{"formula": "AgPdInO4", "sg": "Imma", "xc": "DFT (r2SCAN)", "nearest neighbours (Pd–O) [Å]": 2.03, "nearest neighbours (In–O) [Å]": 2.17, "nearest neighbours (Ag–O) [Å]": 2.25}